compound	symmetry	case	functional	remark	result
W0.75Mo0.25S2/ZrSeS bilayer	-	-	r2SCAN+rVV10 with HSE06 band edges	this method failed a lab check: barrier for holes	valence-band edge of ZrSeS above that of W0.75Mo0.25S2 -0.250 eV
RuSbP	P21/c, #14	-	DFT-r2SCAN	-	orbital-resolved DOS at EF for Ru 4d (eV⁻¹ per Ru atom) 0.68; orbital-resolved DOS at EF for Sb 5s (eV⁻¹ per Sb atom) 0.019; orbital-resolved DOS at EF for Sb 5p (eV⁻¹ per Sb atom) 0.44; orbital-resolved DOS at EF for P 3p (eV⁻¹ per P atom) 0.32
Hf3Zr6O	Cmc21, #36	-	DFT-r2SCAN	-	atomic volume 21 A^3/atom
I41/amd Sn(101) on Pnma IrGe(001)	-	-	r2SCAN+rVV10	-	W_sep 1.96 J m⁻²; minimum interfacial distance 2.62 Å; work function difference (Sn minus IrGe) -0.672 eV
Sc2PdAu	P4/mmm, #123	-	DFT-r2SCAN	-	wavelength of the reflectance dip 470 nm; reflectivity at the dip 19 %
cubic scandium trifluoride	-	Ce_Sc	DFT-HSE06	-	transition level ε(1+/0) measured from the VBM 4.52 eV; transition level ε(1+/0) measured down from the CBM 4.28 eV
monoclinic HfO2	P21/c	S on O's site	DFT-HSE06	shallow levels aren't counted	minimum stable defect charge q -1 e
Li3BiO4	P42/mnm, #136	-	DFT-HSE06	-	calculated bandgap energy 2.7 eV
Sm2SeS2	Immm	-	r2SCAN+rVV10	-	theoretical density 5.03 g/cc; ΔE vs. competing phases 63 meV/atom
ZnO2	Pa-3	+1% biaxial strain in the (001) plane	DFT-HSE06	-	calculated direct band gap 4.557 eV; elastic strain energy 1.480 meV/atom; average in-plane stress (tensile positive) 2.381 GPa
SrSn(AsO4)2	P-3, #147	-	DFT-r2SCAN	-	mean atoms-in-molecules (AIM) charge on Sr 1.72 e; mean atoms-in-molecules (AIM) charge on Sn 2.69 e; mean atoms-in-molecules (AIM) charge on As 2.84 e; mean atoms-in-molecules (AIM) charge on O -1.26 e
Cs6HCl2F3	C2/m	-	r2SCAN+rVV10	-	electric field gradient (EFG) Vzz at hydrogen nuclei 0.023 ×10²¹ V/m²; asymmetry parameter η of the H EFG tensor 0.64; magnitude of the H quadrupole coupling constant 0.0016 MHz; frequency of the uppermost H NQR line 0.0014 MHz; electric field gradient (EFG) Vzz at chlorine nuclei 0.58 ×10²¹ V/m²; asymmetry parameter η of the Cl EFG tensor 0.21
ordered Zr0.2Ti0.8Se2	P-3m1, #164	-	OFR2	-	density of electronic states g(E) within roughly 0.4 eV on either side of the Fermi level 0.325 states/eV per atom
ABW-type RbAlSiO4	-	electron carriers	r2SCAN + spin-orbit coupling	-	S (900 K, doping 1e+18 cm⁻³) -538 μV/K; S (900 K, doping 1e+19 cm⁻³) -342 μV/K; S (900 K, doping 1e+20 cm⁻³) -159 μV/K
NbNiB	Cmcm, #63	-	DFT-r2SCAN	-	elastic stiffness constant C44 127 GPa; elastic stiffness constant C55 229 GPa; elastic stiffness constant C66 146 GPa
TaNb2Rh3	P4/mmm, #123	substitutional vanadium on the tantalum site, 1 in 4	DFT-HSE06	-	density of electronic states g(E) within roughly 0.4 eV on either side of the Fermi level 0.658 states/eV per atom